Simulation summary

formula  symmetry  functional  result
hexagonal FeGe  P6/mmm  HSEsol  volume of the unit cell (6 atoms) 89.57 Å³
TiTaO4  Cmc21  MACE-MPA-0 (machine-learned potential)  volume of the unit cell (Z = 4) 305.6 Å³
cubic PuTl3  Pm-3m  hybrid DFT (HSE06)  volume of the unit cell (Z = 1) 108.4 Å³
rhombohedral GaAl4As5  R3m  DFT (PBEsol)  volume of the unit cell (hexagonal axes) 686.4 Å³; number of formula units Z 3
cubic Li2MgHg  Fm-3m  DFT (r2SCAN)  volume of the unit cell 280.6 Å³; number of atoms in the cell 16
cubic CsTlSnCl6  F-43m  DFT-LDA  volume of the unit cell (Z = 4) 913.6 Å³
monoclinic Sr2CoRuO6  C2/m  r2SCAN+U  volume of the unit cell 239.4 Å³; number of atoms in the cell 20
rhombohedral PbSnSeTe  R3m  PET-OMAD-S (machine-learned potential)  volume of the unit cell (hexagonal axes) 356.9 Å³; number of atoms in the cell 12
FeCo5Mg2  I4/mmm  DFT (PBEsol)  volume of the unit cell 193.3 Å³; number of formula units Z 2; volume per atom 12.08 Å³
hexagonal ScAgO2  P6_3/mmc  DFT (PBEsol)  volume of the unit cell (8 atoms) 108.6 Å³
In5P4As  R-3m  MACE-MPA-0 (machine-learned potential)  volume of the unit cell (hexagonal axes) 646.7 Å³; number of atoms in the cell 30; volume per atom 21.56 Å³
monoclinic CsCoSe2  C2/m  hybrid DFT (HSE06)  volume of the unit cell (Z = 2) 189.4 Å³; volume per atom 23.68 Å³